compound, space group, method, remark, result
Zr2NiP2, "P63/mmc, hexagonal", HSE06 + SOC, -, intrinsic σ/τ at 300 K 130 ×10¹⁸ per Ω m s; intrinsic σ/τ at 600 K 140 ×10¹⁸ per Ω m s; intrinsic σ/τ at 900 K 150 ×10¹⁸ per Ω m s
RhPO4 (rhodium(III) phosphate), "Imma, orthorhombic", r2SCAN + SOC, "The undoped crystal's own electrons and holes change the coefficient by 10 μV/K or more up to 10¹⁸ per cm³ at 900 K, and the second set's often at heavier doping and lower temperature too. Those values hang on the gap, and on giving electrons and holes the same relaxation time. r2SCAN usually makes a gap too narrow. HSE06 gives these bands a gap of 3.14 eV", intrinsic σ/τ at 900 K 0.0015 ×10¹⁸ per Ω m s
In2F3, "C2/m, monoclinic", HSE06 + SOC, -, intrinsic σ/τ at 900 K 0.00013 ×10¹⁸ per Ω m s
ZrGeTe, "P4/nmm, tetragonal", r2SCAN + SOC, "The undoped crystal's own electrons and holes change the coefficient by 10 μV/K or more up to 10²¹ per cm³ at 300 K, up to 10²¹ at 600 K and up to 10²¹ at 900 K, and the second set's often at heavier doping and lower temperature too. Those values, of which some even have their sign reversed, hang on the overlap, and on giving electrons and holes the same relaxation time. r2SCAN can close a real gap. HSE06 gives these bands no gap", intrinsic σ/τ at 300 K 230 ×10¹⁸ per Ω m s; intrinsic σ/τ at 600 K 220 ×10¹⁸ per Ω m s; intrinsic σ/τ at 900 K 220 ×10¹⁸ per Ω m s
MoS2 (molybdenum(IV) sulfide), "P63/mmc, hexagonal", r2SCAN + SOC, -, ratio of a-axis electrical conductivity to relaxation time at 900 K without doping 0.0040 ×10¹⁸ per Ω m s
BaNi2P4, Immm, HSE06 + SOC, -, ratio of a-axis electrical conductivity to relaxation time at 300 K without doping 180 ×10¹⁸ per Ω m s; ratio of a-axis electrical conductivity to relaxation time at 600 K without doping 180 ×10¹⁸ per Ω m s; ratio of a-axis electrical conductivity to relaxation time at 900 K without doping 180 ×10¹⁸ per Ω m s; intrinsic σ/τ along b at 300 K 390 ×10¹⁸ per Ω m s; intrinsic σ/τ along b at 600 K 390 ×10¹⁸ per Ω m s; intrinsic σ/τ along b at 900 K 380 ×10¹⁸ per Ω m s
BiOSe, I4/mmm, HSE06 + SOC, -, ratio of a-axis electrical conductivity to relaxation time at 600 K without doping 0.0065 ×10¹⁸ per Ω m s; ratio of a-axis electrical conductivity to relaxation time at 900 K without doping 0.19 ×10¹⁸ per Ω m s; intrinsic c-axis conductivity normalised by the relaxation time τ at 600 K 0.0016 ×10¹⁸ per Ω m s; intrinsic c-axis conductivity normalised by the relaxation time τ at 900 K 0.054 ×10¹⁸ per Ω m s
Ca3N2, R-3c, r2SCAN + SOC, "The undoped crystal's own electrons and holes change the coefficient by 10 μV/K or more up to 10¹⁸ per cm³ at 900 K, and the second set's often at heavier doping and lower temperature too. Those values hang on the gap, and on giving electrons and holes the same relaxation time. r2SCAN usually makes a gap too narrow. HSE06 gives these bands a gap of 1.72 eV", ratio of a-axis electrical conductivity to relaxation time at 900 K without doping 0.0082 ×10¹⁸ per Ω m s; intrinsic c-axis conductivity normalised by the relaxation time τ at 900 K 0.013 ×10¹⁸ per Ω m s
Ca3Ga2P4, "C2/c, monoclinic", r2SCAN + SOC, -, undoped electrical conductivity over relaxation time along the best-conducting direction at 900 K 0.0033 ×10¹⁸ per Ω m s; undoped σ/τ along the second-best conducting axis at 900 K 0.0020 ×10¹⁸ per Ω m s; intrinsic conductivity per relaxation time σ/τ at 900 K along the least conductive axis 0.0019 ×10¹⁸ per Ω m s
BaSn2O3, Imma, r2SCAN + SOC, "The undoped crystal's own electrons and holes change the coefficient by 10 μV/K or more up to 10¹⁸ per cm³ at 900 K, and the second set's often at heavier doping and lower temperature too. Those values hang on the gap, and on giving electrons and holes the same relaxation time. r2SCAN usually makes a gap too narrow. HSE06 gives these bands a gap of 1.28 eV", intrinsic σ/τ at 600 K 0.00095 ×10¹⁸ per Ω m s; intrinsic σ/τ at 900 K 0.034 ×10¹⁸ per Ω m s
CuHgInTe3, "Cm, monoclinic", HSE06 + SOC, -, intrinsic σ/τ at 300 K 0.0011 ×10¹⁸ per Ω m s; intrinsic σ/τ at 600 K 0.082 ×10¹⁸ per Ω m s; intrinsic σ/τ at 900 K 0.42 ×10¹⁸ per Ω m s
Cd5SeS4, "R3m, rhombohedral", r2SCAN + SOC, -, intrinsic σ/τ at 600 K 6.9e-05 ×10¹⁸ per Ω m s; intrinsic σ/τ at 900 K 0.0044 ×10¹⁸ per Ω m s
ScAlCO, "R-3m, rhombohedral", HSE06 + SOC, -, intrinsic σ/τ at 600 K 0.00016 ×10¹⁸ per Ω m s; intrinsic σ/τ at 900 K 0.012 ×10¹⁸ per Ω m s
FeB-type hafnium monosilicide, -, HSE06 + SOC, -, intrinsic σ/τ at 300 K 100 ×10¹⁸ per Ω m s; intrinsic σ/τ at 600 K 110 ×10¹⁸ per Ω m s; intrinsic σ/τ at 900 K 120 ×10¹⁸ per Ω m s
Cu2SiS3, "Imm2, orthorhombic", r2SCAN + SOC, "The undoped crystal's own electrons and holes change the coefficient by 10 μV/K or more up to 10¹⁹ per cm³ at 600 K and up to 10²⁰ at 900 K, and the second set's often at heavier doping and lower temperature too. Those values, of which some even have their sign reversed, hang on the gap, and on giving electrons and holes the same relaxation time. r2SCAN usually makes a gap too narrow. HSE06 gives these bands a gap of 1.14 eV", intrinsic σ/τ at 300 K 0.0017 ×10¹⁸ per Ω m s; intrinsic σ/τ at 600 K 0.23 ×10¹⁸ per Ω m s; intrinsic σ/τ at 900 K 1.4 ×10¹⁸ per Ω m s
AgInTeS4, Imma, HSE06 + SOC, -, intrinsic σ/τ at 600 K 0.00023 ×10¹⁸ per Ω m s; intrinsic σ/τ at 900 K 0.016 ×10¹⁸ per Ω m s